Simulation summary

CaIrSb (space group F-43m) by DFT-PBEsol -> cell volume (Z = 4) 272.0 Å³
NaInTe2 (space group I4/mcm) by PET-OMat-S+D3(BJ) (machine-learned potential) -> cell volume (Z = 4) 476.9 Å³